Pt<sub>2</sub>Ga<sub>3</sub> with gold occupying 2 out of 8 platinum sites and aluminum occupying 6 out of 12 gallium sites was studied in r²SCAN (remark: it fails the test of stability), where its excess volume relative to the pure elements equals -2.33 %, its heat of formation equals -0.716 eV/atom and its energy relative to competing phases equals 0.058 eV/atom.
Within PBEsol+DMFT, rhombohedral Nb4 Pt1 (space group R-3m, #166) is found to have a γ<sub>el</sub> of 13.925 mJ/(mol K²).
tetragonal Rh2 Si2 Tb1 (space group I4/mmm, #139) was studied in r²SCAN, where its convex hull distance ΔE<sub>hull</sub> equals 0.0 meV atom⁻¹, its density of states at the Fermi level equals 0.43 per eV per atom, its Sommerfeld constant without mass enhancement equals 5.10 mJ/(mol K²) and its crystal density equals 8.59 g/cc.
Within PBEsol+DMFT, monoclinic ordered MnSi<sub>0.5</sub>Ge<sub>0.5</sub> (space group P2<sub>1</sub>, #4) (under biaxial strain of +1.6% in the (001) plane, other dimensions fixed) is found to have a γ<sub>el</sub> of 15.262 mJ/(mol K²).
As measured, NiB (CrB type, Cmcm) has a density of 7.13 g/cm³. Within r²SCAN, orthorhombic nickel monoboride (NiB) (space group Pnma, #62) is found to have a convex hull distance ΔE<sub>hull</sub> of 10 meV atom⁻¹, a cohesive energy of the solid of 5.66 eV/atom, a density of states at the Fermi level of 0.36 per eV per atom, a Sommerfeld constant without mass enhancement of 1.72 mJ/(mol K²) and a crystal density of 7.28 g/cc.
Within r²SCAN, cubic H1 Sn1 Ti3 (space group Pm-3m, #221) is found to have a convex hull distance ΔE<sub>hull</sub> of 0.0 meV atom⁻¹, a cohesive energy of the solid of 4.37 eV/atom, a density of states at the Fermi level of 0.92 per eV per atom, a Sommerfeld constant without mass enhancement of 10.85 mJ/(mol K²), a crystal density of 6.04 g/cc and a ΔH<sub>f</sub> (incl. SOC) of -0.441 eV/atom.
Within r²SCAN, monoclinic Ba4 Pd1 Zn1 (space group C2/c, #15) is found to have a convex hull distance ΔE<sub>hull</sub> of 74 meV atom⁻¹, a cohesive energy of the solid of 2.52 eV/atom, a density of states at the Fermi level of 0.74 per eV per atom, a Sommerfeld constant without mass enhancement of 10.56 mJ/(mol K²) and a crystal density of 4.45 g/cc.
Within r2SCAN+rVV10, harmonic, tetragonal Fr6 S1 Te2 (space group I4/mmm, #139) is found to have a first phonon band gap edge ratio from r2SCAN (upper/lower, 1 when there is no gap) of 1.27, a r2SCAN ZPE of 10.4 meV atom⁻¹ and a r²SCAN-calculated S<sub>vib</sub> at 298 K of 555.3 J/(mol K).
Pd7Ga (space group Fm-3m) (on the lattice of Pd7Sn) was studied in PBEsol+DMFT, where its γ<sub>el</sub> equals 29.168 mJ/(mol K²).
Within r²SCAN, trigonal C1 N1 Ti4 Zn2 (space group P-3m1, #164) is found to have a convex hull distance ΔE<sub>hull</sub> of 64 meV atom⁻¹, a cohesive energy of the solid of 5.14 eV/atom, a density of states at the Fermi level of 0.51 per eV per atom, a Sommerfeld constant without mass enhancement of 9.68 mJ/(mol K²) and a crystal density of 5.41 g/cc.
In the lab, AuSb2 (Pa-3) shows a heat capacity of 18.5 cal/(mol K) (298 K). pyrite-type gold diantimonide (AuSb2) was studied in r²SCAN, where its isochoric molar heat capacity at 50 K equals 37.8 J/(mol K), its isochoric molar heat capacity at 100 K equals 60.6 J/(mol K), its isochoric molar heat capacity at 200 K equals 70.8 J/(mol K), its isochoric molar heat capacity at 298 K equals 72.9 J/(mol K), its isochoric molar heat capacity at 600 K equals 74.4 J/(mol K) and its isochoric molar heat capacity at 1000 K equals 74.7 J/(mol K).
cubic Al1 Pt1 Sn1 (space group F-43m, #216) was studied in PBEsol, where its α<sub>V</sub>/3 (300 K) equals 10.08 10⁻⁶/K, its macroscopic Grüneisen parameter at room temperature equals 1.855, its isobaric heat capacity at room temperature equals 72.63 J/(mol K) and its standard entropy at 298.15 K equals 105.30 J/(mol K).
tetragonal Si1 W1 (space group P4/nmm, #129) was studied in r²SCAN, where its frequency of the lowest Γ-point optical mode (negative values denote imaginary frequencies) equals 172.8 cm^-1, its α<sub>V</sub>/3 (300 K) equals 5.684 10⁻⁶/K, its basal-plane linear expansion coefficient α<sub>⊥</sub> at room temperature equals 5.705 10⁻⁶/K, its linear thermal expansion coefficient parallel to the c axis at room temperature equals 5.644 10⁻⁶/K, its macroscopic Grüneisen parameter at room temperature equals 1.664 and its isobaric heat capacity at room temperature equals 44.52 J/(mol K).
Within PBEsol+DMFT, tetragonal C3 Ti2 V1(100) surface (space group I4/mmm, #139) (slab thickness = 7.5 Å) is found to have a γ<sub>el</sub> of 5.388 mJ/(mol K²).
triclinic Cu2 Mn1 O24 P6 V3 (space group P1, #1) was studied in r2SCAN+U, where its convex hull distance ΔE<sub>hull</sub> equals 39 meV atom⁻¹, its density of states at the Fermi level equals 0.25 per eV per atom, its Sommerfeld constant without mass enhancement equals 21.6 mJ/(mol K²) and its crystal density equals 3.50 g/cc.
rhombohedral Ag1 S1 Se1 (space group R3m, #160) was studied in r²SCAN, where its convex hull distance ΔE<sub>hull</sub> equals 44 meV atom⁻¹, its cohesive energy of the solid equals 2.82 eV/atom, its density of states at the Fermi level equals 0.46 per eV per atom, its Sommerfeld constant without mass enhancement equals 3.27 mJ/(mol K²) and its crystal density equals 5.29 g/cc.
Within PBEsol+DMFT, PdSnSe4 (space group P2/m) is found to have a γ<sub>el</sub> of 1.794 mJ/(mol K²).
rhombohedral Mo1 V3 Zr2 (space group R-3m, #166) was studied in r²SCAN, where its convex hull distance ΔE<sub>hull</sub> equals 15 meV atom⁻¹, its cohesive energy of the solid equals 5.22 eV/atom, its density of states at the Fermi level equals 1.23 per eV per atom, its Sommerfeld constant without mass enhancement equals 17.34 mJ/(mol K²) and its crystal density equals 7.02 g/cc.
orthorhombic sodium magnesium fluoride (NaMgF3) (space group Pnma, #62) was studied in r²SCAN, where its isochoric molar heat capacity at 50 K equals 15.0 J/(mol K), its isochoric molar heat capacity at 100 K equals 47.5 J/(mol K), its isochoric molar heat capacity at 200 K equals 88.5 J/(mol K), its isochoric molar heat capacity at 298 K equals 105.0 J/(mol K), its isochoric molar heat capacity at 600 K equals 119.0 J/(mol K) and its isochoric molar heat capacity at 1000 K equals 122.5 J/(mol K).
Within r2SCAN+rVV10, SrLaSeS (space group R3m) is found to have a convex hull distance ΔE<sub>hull</sub> of 76 meV atom⁻¹, a cohesive energy of the solid of 5.34 eV/atom, a density of states at the Fermi level of 0.43 per eV per atom, a Sommerfeld constant without mass enhancement of 4.00 mJ/(mol K²) and a crystal density of 5.10 g/cc.
cubic Ba3 In2 O11 Zn5 (space group F-43m, #216) was studied in r²SCAN, where its vib. entropy (50 K) equals 50 J/(mol K), its vib. entropy (100 K) equals 162 J/(mol K), its vib. entropy (200 K) equals 368 J/(mol K), its vib. entropy (298 K) equals 529 J/(mol K), its vib. entropy (600 K) equals 861 J/(mol K) and its vib. entropy (1000 K) equals 1119 J/(mol K).
Within r²SCAN, Ba3Pt2O9 (space group R-3c) is found to have a vib. entropy (50 K) of 42 J/(mol K), a vib. entropy (100 K) of 119 J/(mol K), a vib. entropy (200 K) of 255 J/(mol K), a vib. entropy (298 K) of 361 J/(mol K), a vib. entropy (600 K) of 580 J/(mol K) and a vib. entropy (1000 K) of 752 J/(mol K).
Within PBEsol+DMFT, T′-La2CuO4 (space group I4/mmm) (+3% biaxial strain in the (110) plane, other dimensions held) (remark: doubtful: the run may have ended in a false, metastable or unconverged electronic or spin state) is found to have a γ<sub>el</sub> of 2.072 mJ/(mol K²).
tetragonal Cr8 Pt1 (space group I4/mmm, #139) was studied in PBEsol+DMFT, where its γ<sub>el</sub> equals 35.649 mJ/(mol K²).
Within PBEsol+DMFT, monoclinic vanadium tetraphosphide (VP4) (space group C2/c, #15) is found to have a γ<sub>el</sub> of 7.585 mJ/(mol K²).
Within r²SCAN, orthorhombic Cu1 H3 O7 S1 Tb1 (space group Pnma, #62) is found to have a vib. entropy (50 K) of 18 J/(mol K), a vib. entropy (100 K) of 61 J/(mol K), a vib. entropy (200 K) of 142 J/(mol K), a vib. entropy (298 K) of 211 J/(mol K), a vib. entropy (600 K) of 373 J/(mol K) and a vib. entropy (1000 K) of 512 J/(mol K).
cubic Pt1 V1 (space group Pm-3m, #221) (using the VRu cell parameters) was studied in PBEsol+DMFT, where its γ<sub>el</sub> equals 18.588 mJ/(mol K²).
As measured, BeS (F-43m) has a heat capacity of 34 J/(mol K) (298 K). Within r2SCAN, quasi-harmonic to first order, at constant pressure, with the electrons' part, if any, zincblende beryllium sulphide (BeS) (space group F-43m, #216) is found to have a C<sub>p</sub>(300 K) from r2SCAN of 36.6 J/(mol K).
NiAuIn2 (space group Imm2) was studied in r²SCAN, where its convex hull distance ΔE<sub>hull</sub> equals 88 meV atom⁻¹, its cohesive energy of the solid equals 3.38 eV/atom, its density of states at the Fermi level equals 0.42 per eV per atom, its Sommerfeld constant without mass enhancement equals 4.00 mJ/(mol K²), its crystal density equals 10.8 g/cc and its ΔH<sub>f</sub> (incl. SOC) equals -0.169 eV/atom.
TaRuFeIn (space group F-43m) was studied in PBEsol+DMFT, where its γ<sub>el</sub> equals 1.828 mJ/(mol K²).
Within r²SCAN, monoclinic Al11 Au1 Mg17 (space group Cm, #8) is found to have a convex hull distance ΔE<sub>hull</sub> of 5 meV atom⁻¹, a cohesive energy of the solid of 2.55 eV/atom, a density of states at the Fermi level of 0.32 per eV per atom, a Sommerfeld constant without mass enhancement of 22.0 mJ/(mol K²), a crystal density of 2.66 g/cc and a ΔH<sub>f</sub> (incl. SOC) of -0.072 eV/atom.
orthorhombic N1 Zn1 Zr3 (space group Cmcm, #63) was studied in r²SCAN, where its convex hull distance ΔE<sub>hull</sub> equals 0.0 meV atom⁻¹, its cohesive energy of the solid equals 5.68 eV/atom, its density of states at the Fermi level equals 0.67 per eV per atom, its Sommerfeld constant without mass enhancement equals 7.90 mJ/(mol K²) and its crystal density equals 6.85 g/cc.